Calculated properties

- Be1 La1 N2 in Immm, #71: r2SCAN meta-GGA highest vibration at Γ, without the longitudinal shift 1220 cm⁻¹, lowest optical vibration -153 cm⁻¹
- Br4 Ca1 Cs2 in I4/mmm, #139: r2SCAN+rVV10 volume 40.3 Å³/atom